Compound	Space group	System	Functional	Remark	Result	measured
SrCaCuO2I2	Cmcm	-	r2SCAN+U+rVV10	-	computed minimum direct band gap 1.03 eV	-
Tm2CdS4	#227	geometry: r2SCAN	mBJ	4f levels left out	computed minimum direct band gap 2.43 eV	optical gap 2.4 eV (spinel, approximate, optical absorption)
ZnAl2Se2S2	#6	-	hybrid DFT (HSE06)	-	computed minimum direct band gap 3.00 eV; computed electronic band gap E_g with SOC included 3.01 eV	-
C12H6MnN2O4	#15	-	hybrid DFT (HSE06)	-	computed minimum direct band gap 2.79 eV	-
SrBiGaO5	#15	-	DFT (r2SCAN)	-	computed minimum direct band gap 1.62 eV; computed electronic band gap E_g with SOC included 1.65 eV	-
CH8GaN	#15	-	hybrid DFT (HSE06)	-	computed minimum direct band gap 6.42 eV; computed electronic band gap E_g with SOC included 6.41 eV	-
Na2BaBi3TcO13	#147	-	hybrid DFT (HSE06)	-	computed minimum direct band gap 2.79 eV; computed electronic band gap E_g with SOC included 2.77 eV	-
KAl2GeAs	#14	-	hybrid DFT (HSE06)	-	computed minimum direct band gap 0.98 eV	-